- Na3Co2MnO6 (space group C2/m): r²SCAN+U distance between the nearest cobalt and oxygen atoms 1.93 Å, distance between the nearest manganese and oxygen atoms 1.96 Å, distance between the nearest sodium and oxygen atoms 2.25 Å